Calculated properties

With r2SCAN, we obtain for Sm7Cd6Si2 [Cmmm] a unit cell volume of 782.4 Å³ and a number of formula units Z of 2.

With HSE06, we obtain for Ta4N3 [I4/mmm] a conventional cell volume of 163.2 Å³ and a number of atoms in the cell of 14.

Calculations on BHf<sub>4</sub>N<sub>3</sub> [Pm-3m, No. 221] with r2SCAN yield a cell volume V of 96.80 Å³ and a number of atoms in the cell of 8.

With BLYP, we obtain for Cs<sub>2</sub>HgSe<sub>2</sub> [Pbam, No. 55] a conventional cell volume (Z = 2) of 481.6 Å³.

With HSE06, we obtain for Ba<sub>4</sub>SSb<sub>2</sub> [I4/mmm, No. 139] a unit cell volume (14 atoms) of 610.9 Å³.

Calculations on YMnInTe3 [P21/m] with r²SCAN+rVV10 yield a cell volume V of 395.2 Å³, a number of atoms in the cell of 12 and a volume per atom of 32.93 Å³.

With r²SCAN+U, we obtain for Ti5TaO12 [C2/m] a cell volume V of 386.6 Å³ and a number of atoms in the cell of 36.

With HSE06+D3(BJ), we obtain for Sb2AsS2 [C2/m] a unit cell volume (Z = 4) of 449.9 Å³ and a volume per atom of 22.49 Å³.

With HSE06, we obtain for Hf<sub>12</sub>S<sub>3</sub>Te [P1, No. 1] a unit cell volume of 316.2 Å³, a number of formula units Z of 1 and a volume per atom of 19.77 Å³.

Calculations on PbInIO6 [P312] with r2SCAN yield a unit cell volume of 134.6 Å³, a number of atoms in the cell of 9 and a volume per atom of 14.96 Å³.

Calculations on Ge<sub>4</sub>SiSn<sub>3</sub> [P-43m, No. 215] with PET-MAD-S 1.6 (machine-learned potential) yield a cell volume of 214.8 Å³, a number of formula units Z of 1 and a volume per atom of 26.85 Å³.

With r²SCAN+rVV10, we obtain for the rhenium molybdenum selenide ReMo3Se8 [#44] a volume of the unit cell of 496.2 Å³ and a number of formula units Z of 2.

Calculations on alpha-magnesium dihydride [P4<sub>2</sub>/mnm, No. 136] with LDA yield a cell volume V (Z = 2) of 57.99 Å³.

With r2SCAN, we obtain for KNa<sub>2</sub>O<sub>2</sub>Rb [P-3m1, No. 164] a unit-cell volume of 106.6 Å³ and a number of formula units Z of 1.

Calculations on BaSnTe<sub>3</sub> [C2/m, No. 12] with r²SCAN+rVV10 yield a unit cell volume of 774.2 Å³ and a number of atoms in the cell of 20.

With r2SCAN, we obtain for O<sub>6</sub>PtSr<sub>2</sub>Te [C2/m, No. 12] a volume of the unit cell (20 atoms) of 322.1 Å³.

With r²SCAN+U, we obtain for Fe11V8O30 [P-1] a unit-cell volume (49 atoms) of 504.7 Å³.

Calculations on BaSb<sub>2</sub>Se<sub>4</sub> [P2<sub>1</sub>/c, No. 14] with r²SCAN+rVV10 yield a unit-cell volume (Z = 8) of 1655 Å³ and a volume per atom of 29.56 Å³.

Calculations on Al<sub>3</sub>Fe<sub>3</sub>Mn<sub>2</sub> [Immm, No. 71] with r2SCAN yield a unit cell volume (Z = 2) of 178.5 Å³.

Calculations on Br<sub>2</sub>Fe<sub>2</sub>S [C2/m, No. 12] with r²SCAN+rVV10 yield a volume of the unit cell of 1792 Å³ and a number of formula units Z of 16.

With PBEsol, we obtain for Ba<sub>4</sub>Ga<sub>3</sub>In<sub>3</sub>Si<sub>2</sub> [Imm2, No. 44] a conventional cell volume of 708.7 Å³, a number of formula units Z of 2 and a volume per atom of 29.53 Å³.

Calculations on lithium orthophosphate [P-43n, No. 218] with r2SCAN yield a conventional cell volume (Z = 2) of 151.4 Å³.

With PBEsol, we obtain for Hf<sub>3</sub>N<sub>4</sub>V [Pmm2, No. 25] a unit-cell volume of 85.73 Å³ and a number of formula units Z of 1.

Calculations on BaO<sub>6</sub>SrZr<sub>2</sub> [Imm2, No. 44] with r2SCAN yield a cell volume V (20 atoms) of 288.1 Å³.

Calculations on GeLi<sub>2</sub>PbS<sub>2</sub>Se<sub>2</sub> [P2, No. 3] with PBEsol yield a unit-cell volume (16 atoms) of 348.7 Å³.

Calculations on Co<sub>2</sub>MoTi<sub>3</sub> [P4/mmm, No. 123] with r²SCAN+rVV10 yield a volume of the unit cell (Z = 1) of 82.37 Å³.

With r²SCAN+U, we obtain for CoMgO<sub>8</sub>P<sub>2</sub>Sr [P-1, No. 2] a conventional cell volume (Z = 2) of 306.3 Å³.

Calculations on Pd<sub>6</sub>TaZn [P4/mmm, No. 123] with r2SCAN yield a unit cell volume of 119.1 Å³, a number of atoms in the cell of 8 and a volume per atom of 14.89 Å³.

Calculations on CdF<sub>4</sub>Pb [P4/mmm, No. 123] with mBEEF yield a unit cell volume of 93.15 Å³ and a number of atoms in the cell of 6.

Calculations on Sr3Ni2Cu4P6 [Immm] with r2SCAN yield a unit cell volume (30 atoms) of 502.5 Å³.

With vdW-DF3-opt1, we obtain for aluminum orthoniobate [F-43m, No. 216] a cell volume (24 atoms) of 572.1 Å³.

With r2SCAN, we obtain for HfN<sub>2</sub>Ti<sub>2</sub> [Immm, No. 71] a conventional cell volume (Z = 2) of 123.0 Å³.